Computed values

Crystal & Space group & System & Functional & Result \\
\hline
ZnAlF$_{5}$·2H$_{2}$O & Imma & - & r²SCAN & vibrational contribution to the entropy at 50 K 16 J/(mol K); vibrational contribution to the entropy at 100 K 55 J/(mol K); vibrational contribution to the entropy at 200 K 143 J/(mol K); vibrational contribution to the entropy at 298 K 220 J/(mol K); vibrational contribution to the entropy at 600 K 387 J/(mol K); vibrational contribution to the entropy at 1000 K 526 J/(mol K) \\
AgI$_{3}$Tl$_{2}$ & R$\bar{3}$ & - & r2SCAN+rVV10 & heat capacity at 50 K and constant volume 117.6 J/(mol K); heat capacity at 100 K and constant volume 139.8 J/(mol K); heat capacity at 200 K and constant volume 147.0 J/(mol K); heat capacity at 298 K and constant volume 148.2 J/(mol K); heat capacity at 600 K and constant volume 149.4 J/(mol K); heat capacity at 1000 K and constant volume 149.4 J/(mol K) \\
Ca$_{2}$NiSn$_{2}$ & Pmmn & - & r²SCAN & energy above the hull (EAH) 0.0 meV/atom; atomisation energy per atom 3.67 eV atom⁻¹; density of states at the Fermi level 0.47 per eV per atom; bare Sommerfeld coefficient 5.55 mJ/(mol K²); D$_{calc}$ 5.05 g/cm3; energy of formation including the spin-orbit interaction -0.603 eV atom⁻¹ \\
Pd2Cu2Au3 & C2/m & - & r²SCAN & energy above the hull (EAH) 23 meV/atom; atomisation energy per atom 3.85 eV atom⁻¹; density of states at the Fermi level 0.29 per eV per atom; bare Sommerfeld coefficient 4.76 mJ/(mol K²); D$_{calc}$ 14.59 g/cm3; energy of formation including the spin-orbit interaction -0.114 eV atom⁻¹ \\
Cu$_{3}$Ni$_{3}$Sn$_{2}$ & Pm & biaxially strained by -1.2% in the (010) plane & PBEsol+DMFT & γ$_{el}$ 10.136 mJ/(mol K²) \\
As$_{2}$NiO$_{4}$ & P4$_{2}$/mbc & - & r2SCAN+U & vibrational contribution to the entropy at 50 K 11.2 J/(mol K); vibrational contribution to the entropy at 100 K 38.5 J/(mol K); vibrational contribution to the entropy at 200 K 95.9 J/(mol K); vibrational contribution to the entropy at 298 K 144.2 J/(mol K); vibrational contribution to the entropy at 600 K 249.9 J/(mol K); vibrational contribution to the entropy at 1000 K 334.6 J/(mol K) \\
Co$_{6}$CuTi$_{5}$ & Immm & - & PBEsol+DMFT & γ$_{el}$ 35.52 mJ/(mol K²) \\
Ba$_{5}$P & P4/mmm & - & r²SCAN & energy above the hull (EAH) 67 meV/atom; atomisation energy per atom 2.71 eV atom⁻¹; density of states at the Fermi level 0.48 per eV per atom; bare Sommerfeld coefficient 6.72 mJ/(mol K²); D$_{calc}$ 3.75 g/cm3 \\
I$_{2}$La$_{2}$P & P$\bar{3}$m1 & - & r2SCAN+rVV10, harmonic, at constant volume & lattice specific heat at 298 K in the harmonic approximation (r2SCAN) 120.0 J/(mol K) \\
CoCN2 & P63/mmc & - & PBEsol+DMFT & γ$_{el}$ 4.688 mJ/(mol K²) \\
AgAu$_{4}$Cu$_{3}$ & Pmma & - & r²SCAN & energy above the hull (EAH) 39 meV/atom; atomisation energy per atom 3.55 eV atom⁻¹; density of states at the Fermi level 0.26 per eV per atom; bare Sommerfeld coefficient 4.96 mJ/(mol K²); D$_{calc}$ 14.72 g/cm3; energy of formation including the spin-orbit interaction -0.033 eV atom⁻¹ \\
Rh$_{4}$TiZr$_{3}$ & P4/mmm & - & r²SCAN & energy above the hull (EAH) 96 meV/atom; atomisation energy per atom 6.22 eV atom⁻¹; density of states at the Fermi level 1.20 per eV per atom; bare Sommerfeld coefficient 22.56 mJ/(mol K²); D$_{calc}$ 9.04 g/cm3 \\